Calculated properties

According to r²SCAN, La17Sc15O48 (P-1) has a lowest zone-center optical phonon frequency of 49 cm^-1, a frequency of the highest optical mode at the Γ point (LO–TO splitting included) of 667 cm^-1 and a mean polar phonon frequency of 107 cm^-1.
At the r2SCAN+rVV10 level, monoclinic SnSO₄ (tin(II) sulfate) (P2₁/m, no. 11) shows a lowest zone-center optical phonon frequency of 39 cm^-1, a frequency of the highest optical mode at the Γ point (LO–TO splitting included) of 1225 cm^-1 and a minimum eigenvalue of the static dielectric tensor of 6.94.
At the r2SCAN+rVV10 level, orthorhombic As₂Cs₂Si (Ibam, no. 72) shows a lowest zone-center optical phonon frequency of 43 cm^-1 and a frequency of the highest optical mode at the Γ point (LO–TO splitting included) of 409 cm^-1.
At the r2SCAN+D4 level, rhombohedral Cl₂La₄O₅ (R3̄m, no. 166) shows a lowest zone-center optical phonon frequency of 41 cm^-1, a frequency of the highest optical mode at the Γ point (LO–TO splitting included) of 524 cm^-1 and a minimum eigenvalue of the static dielectric tensor of 7.20.
At the r2SCAN+rVV10 level, tetragonal Br₄CdLi₂ (I4̄2m, no. 121) shows a lowest zone-center optical phonon frequency of 54 cm^-1, a frequency of the highest optical mode at the Γ point (LO–TO splitting included) of 382 cm^-1 and a mean polar phonon frequency of 110 cm^-1.
At the r2SCAN+rVV10 level, orthorhombic As₂PtRb₂ (Cmcm, no. 63) shows a lowest zone-center optical phonon frequency of 32 cm^-1 and a frequency of the highest optical mode at the Γ point (LO–TO splitting included) of 292 cm^-1.
According to r2SCAN+rVV10, hexagonal BeNaP (P6₃/mmc, no. 194) has a lowest zone-center optical phonon frequency of 108 cm^-1 and a frequency of the highest optical mode at the Γ point (LO–TO splitting included) of 709 cm^-1.
According to r2SCAN+rVV10, hexagonal Ba₂LiSbTe (P6̄m2, no. 187) has a lowest zone-center optical phonon frequency of 62 cm^-1, a frequency of the highest optical mode at the Γ point (LO–TO splitting included) of 345 cm^-1 and a mean polar phonon frequency of 92 cm^-1.
At the r2SCAN+rVV10 level, LuAgTe2 (I41/amd) shows a lowest zone-center optical phonon frequency of -25 cm^-1 and a highest vibrational frequency of 167 cm^-1.
At the r2SCAN+rVV10 level, SnB2O3F2 (P31m) shows a lowest zone-center optical phonon frequency of 127 cm^-1, a frequency of the highest optical mode at the Γ point (LO–TO splitting included) of 1187 cm^-1 and a minimum eigenvalue of the static dielectric tensor of 8.87.
According to r2SCAN+rVV10, tetragonal GeTe₅Zn (I4̄, no. 82) has a lowest zone-center optical phonon frequency of 58 cm^-1 and a frequency of the highest optical mode at the Γ point (LO–TO splitting included) of 235 cm^-1.
According to r2SCAN+rVV10, Cs2SiSb2 (Ibam) has a lowest zone-center optical phonon frequency of 38 cm^-1 and a frequency of the highest optical mode at the Γ point (LO–TO splitting included) of 362 cm^-1.